Simulation summary

With r²SCAN, we obtain for Pt2PdNi (space group #166) an energy above hull of 0.0 meV/atom, a cohesive energy of 5.15 eV/atom, a states at Fermi level of 0.58 per eV per atom, an unenhanced Sommerfeld coefficient of 5.48 mJ/(mol K²), a density of 16.13 g/cm³ and a formation energy with spin-orbit coupling of -0.115 eV/atom.
Calculations on HgNiYSi2 (space group #119) with PBEsol+DMFT yield an electronic heat capacity coefficient γ of 2.935 mJ/(mol K²).
Calculations on CrBaP2O7 (space group #2) with r²SCAN+U yield a vibrational entropy (50 K) of 19 J/(mol K), a vibrational entropy (100 K) of 60 J/(mol K), a vibrational entropy (200 K) of 139 J/(mol K), a vibrational entropy (298 K) of 205 J/(mol K), a vibrational entropy (600 K) of 353 J/(mol K) and a vibrational entropy (1000 K) of 481 J/(mol K).
Calculations on Zn13Rb (space group #226) with r²SCAN yield an energy above hull of 0.0 meV/atom, a cohesive energy of 1.50 eV/atom, a states at Fermi level of 0.14 per eV per atom, an unenhanced Sommerfeld coefficient of 4.6 mJ/(mol K²) and a density of 6.82 g/cm³.
Calculations on BiPd2La (space group #59) with r²SCAN yield an energy above hull of 76 meV/atom, a cohesive energy of 4.41 eV/atom, a states at Fermi level of 0.21 per eV per atom, an unenhanced Sommerfeld coefficient of 2.00 mJ/(mol K²), a density of 10.12 g/cm³ and a formation energy with spin-orbit coupling of -0.772 eV/atom.
Calculations on InPbAg2Cl8 (space group #10) with r²SCAN+rVV10 yield an energy above hull of 57 meV/atom, a cohesive energy of 2.94 eV/atom, a states at Fermi level of 0.29 per eV per atom, an unenhanced Sommerfeld coefficient of 8.2 mJ/(mol K²), a density of 4.37 g/cm³ and a formation energy with spin-orbit coupling of -1.036 eV/atom.
Calculations on Ti2Zr2C3 (space group #12) with PBEsol+DMFT yield an electronic heat capacity coefficient γ of 7.322 mJ/(mol K²).
Calculations on SmNd4Ce3N8 (space group #166) with r²SCAN yield an energy above hull of 1 meV/atom, a states at Fermi level of 0.48 per eV per atom, an unenhanced Sommerfeld coefficient of 18.2 mJ/(mol K²), a density of 7.86 g/cm³ and a net moment without the 4f moments of Nd and Sm of 0.00 μB per formula unit.
With r²SCAN, we obtain for HoTiSi (space group P4/nmm) an isochoric heat capacity (50 K) of 18.0 J/(mol K), an isochoric heat capacity (100 K) of 41.7 J/(mol K), an isochoric heat capacity (200 K) of 62.7 J/(mol K), an isochoric heat capacity (298 K) of 68.7 J/(mol K), an isochoric heat capacity (600 K) of 73.2 J/(mol K) and an isochoric heat capacity (1000 K) of 74.4 J/(mol K).
With r²SCAN, harmonic, we obtain for AuY2S (space group #63) a ratio of the lowest phonon gap's upper edge to its lower (1 if there is no gap) by r2SCAN of 1.3, a zero-point energy by r2SCAN of 27.5 meV per atom and a vibrational entropy at 298 K by r2SCAN of 148.8 J/(mol K).
With r²SCAN, we obtain for Ti2PdS4 (space group #12) an energy above hull of 7 meV/atom, a cohesive energy of 4.92 eV/atom, a states at Fermi level of 0.23 per eV per atom, an unenhanced Sommerfeld coefficient of 3.78 mJ/(mol K²) and a density of 4.49 g/cm³.
Measurements on Co2Nb (Fd-3m) find a Sommerfeld coefficient of 18.9 mJ/(mol K²) (MgCu2 type). With PBEsol+DMFT, we obtain for C15 Co2Nb (space group #227) an electronic heat capacity coefficient γ of 14.103 mJ/(mol K²).
Calculations on CoFe3B2 (space group #42) with PBEsol+DMFT yield an electronic heat capacity coefficient γ of 85.08 mJ/(mol K²).
Calculations on GaInZn (space group #12) with r²SCAN yield an energy above hull of 62 meV/atom, a cohesive energy of 2.18 eV/atom, a states at Fermi level of 0.32 per eV per atom, an unenhanced Sommerfeld coefficient of 2.25 mJ/(mol K²) and a density of 6.96 g/cm³.
With r²SCAN, we obtain for Ca2Rh3Ir (space group R-3m) an energy above hull of 7 meV/atom, a cohesive energy of 5.07 eV/atom, a states at Fermi level of 0.78 per eV per atom, an unenhanced Sommerfeld coefficient of 10.98 mJ/(mol K²), a density of 9.11 g/cm³ and a formation energy with spin-orbit coupling of -0.473 eV/atom.
Calculations on CaAu2S4O16 (space group #12) with r²SCAN yield an isochoric heat capacity (50 K) of 76 J/(mol K), an isochoric heat capacity (100 K) of 168 J/(mol K), an isochoric heat capacity (200 K) of 288 J/(mol K), an isochoric heat capacity (298 K) of 368 J/(mol K), an isochoric heat capacity (600 K) of 490 J/(mol K) and an isochoric heat capacity (1000 K) of 538 J/(mol K).
With PBEsol+DMFT, we obtain for Al5CuAgNi (space group #156) an electronic heat capacity coefficient γ of 5.536 mJ/(mol K²).
Calculations on the (110) facet of Zn3CoTi4 (space group #123) (4.3 Å film) with PBEsol+DMFT yield an electronic heat capacity coefficient γ of 84.16 mJ/(mol K²).
With r²SCAN+rVV10, we obtain for In2GeTe (space group #122) an isochoric heat capacity (50 K) of 46.4 J/(mol K), an isochoric heat capacity (100 K) of 75.2 J/(mol K), an isochoric heat capacity (200 K) of 92.0 J/(mol K), an isochoric heat capacity (298 K) of 96.0 J/(mol K), an isochoric heat capacity (600 K) of 98.8 J/(mol K) and an isochoric heat capacity (1000 K) of 99.6 J/(mol K).
Calculations on Ni2SeS (space group #122) with r²SCAN yield an energy above hull of 89 meV/atom, a cohesive energy of 4.03 eV/atom, a states at Fermi level of 0.98 per eV per atom, an unenhanced Sommerfeld coefficient of 9.24 mJ/(mol K²) and a density of 5.59 g/cm³.
Calculations on Bi3Ag4Ba2Sb (space group #115) with r²SCAN+rVV10 yield an energy above hull of 42 meV/atom, a cohesive energy of 3.24 eV/atom, a states at Fermi level of 0.34 per eV per atom, an unenhanced Sommerfeld coefficient of 8.0 mJ/(mol K²), a density of 8.53 g/cm³ and a formation energy with spin-orbit coupling of -0.473 eV/atom.
With PBEsol+DMFT, we obtain for NbMo5 (space group P-3m1) an electronic heat capacity coefficient γ of 8.592 mJ/(mol K²).
With r²SCAN, we obtain for Fe2Sc2C3 (space group #12) an energy above hull of 106 meV/atom, a cohesive energy of 6.02 eV/atom, a states at Fermi level of 0.33 per eV per atom, an unenhanced Sommerfeld coefficient of 5.53 mJ/(mol K²) and a density of 4.88 g/cm³.
Calculations on amorphous Hf78Ta22 oxide with r²SCAN+rVV10 (remark: a learned potential made the glass) yield a vibrational entropy at 300 K of 2.45 k_B per atom and a zero-point energy of 68.7 meV/atom.
With r²SCAN, we obtain for the Au10In3-based alloy with site fractions of 2/20 Cu on the Au sublattice and 1/6 Sb on the In sublattice a volume change on forming from the elements of -6.14 %, a heat of formation of -0.0901 eV/atom and an energy above competing phases of 0.031 eV/atom.
Calculations on MoTiVS6 (space group #156) with PBEsol+DMFT yield an electronic heat capacity coefficient γ of 12.510 mJ/(mol K²).
Calculations on Ti3S4Se2 (space group #8) with PBEsol+DMFT yield an electronic heat capacity coefficient γ of 2.304 mJ/(mol K²).
Calculations on Zr6RuN (space group P-1) with r²SCAN yield an energy above hull of 61 meV/atom, a cohesive energy of 6.29 eV/atom, a states at Fermi level of 0.55 per eV per atom, an unenhanced Sommerfeld coefficient of 10.40 mJ/(mol K²) and a density of 7.10 g/cm³.
With PBEsol+DMFT, we obtain for Pt2Fe4NbTa (space group #123) (1 + 1 superlattice) an electronic heat capacity coefficient γ of 58.224 mJ/(mol K²).
With r²SCAN, we obtain for Al5RhCa (space group #123) an energy above hull of 89 meV/atom, a cohesive energy of 4.14 eV/atom, a states at Fermi level of 0.30 per eV per atom, an unenhanced Sommerfeld coefficient of 4.97 mJ/(mol K²) and a density of 3.64 g/cm³.
Calculations on GaZn3Hf4 (space group #47) with r²SCAN yield an energy above hull of 72 meV/atom, a cohesive energy of 4.36 eV/atom, a states at Fermi level of 0.51 per eV per atom, an unenhanced Sommerfeld coefficient of 9.68 mJ/(mol K²), a density of 11.44 g/cm³ and a formation energy with spin-orbit coupling of -0.273 eV/atom.
Calculations on BeSiP2 (space group #122) with harmonic phonons in HSE06 (as a correction to r²SCAN's) yield a ratio of the lowest phonon gap's upper edge to its lower (1 if there is no gap) by HSE06 of 1.14, a zero-point energy by HSE06 of 72.3 meV per atom, a vibrational entropy at 298 K by HSE06 of 63.6 J/(mol K) and a harmonic heat capacity at 298 K by HSE06 of 73.6 J/(mol K).